Simulation summary

Within DFT (r2SCAN), Co2PdP in Cmcm is found to have a (ρλ)_max (worst transport axis) of 16.5 ×10⁻¹⁶ Ω m² and a transport spin polarization Pt of 45 %.
Within DFT (r2SCAN), La2TiPt4Sn3 in P-4m2 is found to have a (ρλ)_max (worst transport axis) of 151 ×10⁻¹⁶ Ω m².
Sc2CoNi in P4/mmm was studied in DFT (r2SCAN), where its (ρλ)_max (worst transport axis) equals 13.1 ×10⁻¹⁶ Ω m² and its transport spin polarization Pt equals 60 %.
Within DFT (r2SCAN), Ti2RuIr in P4/mmm is found to have a (ρλ)_max (worst transport axis) of 13.1 ×10⁻¹⁶ Ω m².
Mn3Ni12Zn in P4/mmm was studied in DFT (r2SCAN), where its (ρλ)_max (worst transport axis) equals 16.4 ×10⁻¹⁶ Ω m² and its transport spin polarization Pt equals 42 %.
SrInSi in P63/mmc was studied in DFT (r2SCAN), where its (ρλ)_max (worst transport axis) equals 50.5 ×10⁻¹⁶ Ω m².
Within DFT (r2SCAN), cesium-intercalated graphite (CsC8) in P6222 is found to have a (ρλ)_max (worst transport axis) of 391 ×10⁻¹⁶ Ω m².
HfCr2Ga4 in I4/mmm was studied in DFT (r2SCAN), where its (ρλ)_max (worst transport axis) equals 50.8 ×10⁻¹⁶ Ω m².